First-principles data

Within MACE-MPA-0 (machine-learned potential), GaScIn2N4 [Cm] is found to have a unit cell volume of 189.4 Å³ and a number of atoms in the cell of 16.
Within r2SCAN, monoclinic Ti6ThN2 [C2/m] is found to have a unit cell volume of 289.6 Å³ and a number of atoms in the cell of 18.
Within r2SCAN, Ba2PbRu3O9 [R-3m] is found to have a unit cell volume (hexagonal axes, 45 atoms) of 608.8 Å³.
Within PBEsol, orthorhombic ZrLi3NaSe2S2 [Cmm2] is found to have a unit cell volume of 461.8 Å³ and a number of formula units Z of 2.